Computed values

Within r²SCAN + spin-orbit coupling, Ru4MnHf5 in P4/mmm, No. 123 is found to have a m_orb(Mn) for M ∥ a of 0.009 μB.

Within r²SCAN + spin-orbit coupling, silver chromium diselenide in R-3m, No. 166 is found to have a m_orb(Se) for M ∥ a of 0.002 μB.

Within r²SCAN + spin-orbit coupling, Sc2ZrNi9 in R-3m is found to have a m_orb(Sc) for M ∥ c of -0.002 μB, a m_orb(Zr) for M ∥ c of -0.003 μB, a m_orb(Sc) for M ∥ a of -0.002 μB and a m_orb(Zr) for M ∥ a of -0.003 μB.

RuMnBa4O8 in Cmmm, No. 65 was studied in r²SCAN + spin-orbit coupling, where its m_orb(Mn) for M ∥ a equals -0.014 μB and its m_orb(Mn) for M ∥ c equals -0.014 μB.

Within r²SCAN + spin-orbit coupling, CoNiRh in I4mm is found to have a m_orb(Co) for M ∥ c of 0.083 μB, a m_orb(Ni) for M ∥ c of 0.052 μB, a m_orb(Co) for M ∥ a of 0.074 μB and a m_orb(Ni) for M ∥ a of 0.050 μB.

CrCuSrSe3 in Cmcm, No. 63 was studied in r²SCAN + spin-orbit coupling, where its orbital magnetic moment of copper with spins along the b axis equals 0.003 μB and its m_orb(Cu) for M ∥ a equals 0.002 μB.

FeZr2Mg in P4/mmm, No. 123 was studied in r²SCAN + spin-orbit coupling, where its m_orb(Fe) for M ∥ c equals 0.039 μB.

Within r²SCAN + spin-orbit coupling, brannerite-type manganese metavanadate is found to have an orbital magnetic moment of vanadium with spins along the b axis of -0.002 μB.

Within r²SCAN + spin-orbit coupling, NiCrGe in P-62m, No. 189 is found to have a m_orb(Ni) for M ∥ c of 0.010 μB.

Ru3V in P6_3/mmc, No. 194 was studied in r²SCAN + spin-orbit coupling, where its m_orb(V) for M ∥ c equals -0.011 μB and its m_orb(V) for M ∥ a equals -0.010 μB.

potassium hypochromate in Fmm2, No. 42 was studied in r²SCAN + spin-orbit coupling, where its m_orb(Cr) for M ∥ c equals -0.003 μB and its m_orb(Cr) for M ∥ a equals -0.018 μB.

Within r²SCAN + spin-orbit coupling, AgCrTi2 in P4/mmm, No. 123 is found to have a m_orb(Ti) for M ∥ c of -0.005 μB and a m_orb(Ti) for M ∥ a of -0.005 μB.

Within r²SCAN + spin-orbit coupling, PdRhNiSc in Pmmm, No. 47 is found to have a m_orb(Ni) for M ∥ c of 0.058 μB and a m_orb(Ni) for M ∥ a of 0.048 μB.

Hf3V2Ge3 in P63/mcm was studied in r²SCAN + spin-orbit coupling, where its m_orb(V) for M ∥ c equals -0.029 μB and its m_orb(V) for M ∥ a equals -0.038 μB.

Cr3MnTe8 in R-3m, No. 166 was studied in r²SCAN + spin-orbit coupling, where its μ_orb of Mn (spins ∥ [1 −1 0]) equals 0.059 μB.

Within r²SCAN + spin-orbit coupling, SnMnAgSe4 in Imma, No. 74 is found to have a m_orb(Ag) for M ∥ c of 0.004 μB and a m_orb(Ag) for M ∥ a of 0.003 μB.

Pt2Ni5Co2 in C2/m, No. 12 was studied in r²SCAN + spin-orbit coupling, where its orbital magnetic moment of cobalt with spins along the b axis equals 0.082 μB.

Within r²SCAN + spin-orbit coupling, NiCo2Fe in P4/mmm, No. 123 is found to have a m_orb(Co) for M ∥ c of 0.070 μB, a m_orb(Ni) for M ∥ c of 0.038 μB, a m_orb(Co) for M ∥ a of 0.063 μB and a m_orb(Ni) for M ∥ a of 0.034 μB.

IrMnSrO6 in P312, No. 149 was studied in r²SCAN + spin-orbit coupling, where its μ_orb of Mn (spins ∥ [1 −1 0]) equals -0.018 μB.

NiFeAs in P4/nmm, No. 129 was studied in r²SCAN + spin-orbit coupling, where its m_orb(Ni) for M ∥ c equals 0.001 μB and its m_orb(Ni) for M ∥ a equals 0.007 μB.

Within r²SCAN + spin-orbit coupling, MnPd2Cu5 in Pbam is found to have a m_orb(Pd) for M ∥ c of 0.007 μB and a m_orb(Pd) for M ∥ a of 0.005 μB.

Within r²SCAN + spin-orbit coupling, Pt2Pd3Mn3 in Cmmm, No. 65 is found to have a m_orb(Pt) for M ∥ a of 0.007 μB.

Within r²SCAN + spin-orbit coupling, TlAg3MnSe4 in P-43m is found to have a m_orb(Tl) for M ∥ a of 0.006 μB, a m_orb(Ag) for M ∥ a of 0.006 μB, a m_orb(Mn) for M ∥ a of 0.023 μB and a m_orb(Se) for M ∥ a of 0.007 μB.

Within r²SCAN + spin-orbit coupling, VMnTlS3 in Cmcm, No. 63 is found to have a local orbital moment on V with [−0.24 1 0.02] as the spin quantisation axis of -0.024 μB.